First-principles data

We ran r²SCAN on Ba3RhO5 (barium rhodium oxide) in P4/mbm and found that its E_hull is 74 meV per atom, its E_coh per atom is 5.09 eV per atom and its density is 6.13 g/cm^3.
When K2U3SnS8 (potassium uranium tin sulfide) in R3m is calculated with r2SCAN+rVV10, the E_hull is 89 meV per atom, the E_coh per atom is 4.93 eV per atom, the density is 4.49 g/cm^3 and the formation energy with SOC is -1.506 eV per atom.